{"compound": "Rb5Au2Te", "space_group": "I4/mcm, no. 140", "method": "r2SCAN", "resistivity times mean free path along worst axis [×10⁻¹⁶ Ω m²]": 120}
{"compound": "trirutile MgTa2O6", "method": "DD-RSH-CAM with spin-orbit coupling", "calculated excess of the least direct gap over the band gap by DD-RSH-CAM [eV]": 0.04}
{"compound": "BaGdAgSe2S", "space_group": "Cmcm, no. 63", "method": "HSE06", "calculated least direct gap [eV]": 2.60}
{"compound": "Li4AlCr3O8", "space_group": "P2/m, no. 10", "method": "r²SCAN+U", "energy above hull [meV/atom]": 2, "density [g/cm³]": 4.11}
{"compound": "GeSb2Br2", "space_group": "P-3m1, no. 164", "method": "r²SCAN+rVV10", "magnetic moment [μB per atom]": 0.00}
{"compound": "Ni3Co", "space_group": "Pm-3m", "system": "on the lattice of Ni3Sn", "method": "PBEsol", "lowest optical phonon at the zone centre (negative if imaginary) [cm⁻¹]": 140.2}
{"compound": "La13Mg2", "space_group": "P-1", "method": "r2SCAN", "field gradient Vzz (Mg) [×10²¹ V/m²]": -0.27, "field gradient's asymmetry (Mg)": 0.94, "quadrupole coupling size (Mg) [MHz]": 1.30, "highest NQR line (Mg) [MHz]": 0.346}
{"compound": "CsNb(PO4)2", "space_group": "C2/m, no. 12", "method": "r²SCAN+SOC", "valence spin splitting [meV]": 0.00, "valence spin splitting coefficient α [eV Å]": 0.00, "conduction spin splitting [meV]": 0.00, "conduction spin splitting coefficient α [eV Å]": 0.00}
{"compound": "Li2Mg3Mo5N10(0001) surface", "space_group": "R3m, no. 160", "method": "the study of adsorption in HSE06 (starting from r²SCAN's structures)", "remark": "on one of two sides that nearly tie", "adsorption energy of H by HSE06 [eV]": -1.70, "adsorption energy of Cl by HSE06 [eV]": -0.02, "adsorption energy of H less that of Cl by HSE06 [eV]": -1.69}
{"compound": "Na5Sn2", "space_group": "R-3m", "method": "r2SCAN", "elastic constant (C11) [GPa]": 47.8, "elastic constant (C12) [GPa]": 14.3, "elastic constant (C13) [GPa]": 0.7, "elastic constant (C33) [GPa]": 61.3, "elastic constant (C44) [GPa]": 7.6, "elastic constant (C14) [GPa]": 7.1}
{"compound": "CsTlTe", "space_group": "P3m1, no. 156", "system": "Zn at the Tl position, 1 of 9 replaced", "method": "PBEsol", "remark": "doubtful", "net spin moment of the cell [μB]": 0.364, "largest spin moment on one atom [μB]": 0.029}
{"compound": "Ni2Pd8Cu", "space_group": "C2/m, no. 12", "method": "r2SCAN", "resistivity times mean free path along worst axis [×10⁻¹⁶ Ω m²]": 14.4, "spin polarisation of current [%]": 45}